Simulation summary

Pr6P5 [C2/m] was studied in r2SCAN+rVV10 (remark: 4f moments left out; the magnetic order is undecided), where its magnetic moment equals 0.95 μB/formula unit. tetragonal Zn4BeS5 [I-4m2] was studied in r2SCAN+rVV10, where its net moment per formula unit equals 0.00 μB. Within LDA, rhombohedral CdMnO2 [R-3m] (remark: other calculations of this phase find no net moment) is found to have a net magnetic moment of 4.95 μB/formula unit. Within PBEsol, orthorhombic Fe2Co5Si [Pbam] is found to have a magnetic moment per formula unit of 10.61 μB. EuCaMgPAs [Cmc21] was studied in r2SCAN (remark: another spin order may be lower), where its net magnetic moment equals 7.00 μB/formula unit. Within LDA, tetragonal La2MnCoSi2 [P-4m2] is found to have a magnetic moment of 0.00 μB per formula unit. orthorhombic Si2Se [Cmcm] was studied in r2SCAN, where its net moment equals 0.00 μB/formula unit. tetragonal Hg5Ga2Se8 [I-4m2] was studied in HSE06, where its total spin moment equals 0.00 μB per formula unit. Within r2SCAN+U, monoclinic CaFeO2 [P2_1/m] is found to have a net moment of 0.00 μB per formula unit. Bi7Sb [R3m] was studied in r2SCAN+D4, where its magnetic moment equals 0.00 μB/formula unit. Within PBEsol, TiCrPt4 [Pmmm] is found to have a total magnetic moment of 0.00 μB per formula unit. orthorhombic ScZr5Ni6 [Immm] was studied in r2SCAN, where its net magnetic moment equals 0.00 μB/formula unit. Within r2SCAN, NaCaSb [F-43m] is found to have a total magnetic moment of 0.00 μB/formula unit. tetragonal MnFe6CoRhPt [P4mm] was studied in r2SCAN, where its total spin moment equals 24.18 μB/formula unit. Within PBE+U, monoclinic Sr2CuCrF9 [P2_1] (remark: another spin order may be lower) is found to have a magnetic moment per formula unit of 2.00 μB. orthorhombic WCrO4 [Cmmm] was studied in r2SCAN (remark: other calculations of this phase find no net moment), where its magnetic moment equals 4.00 μB/formula unit.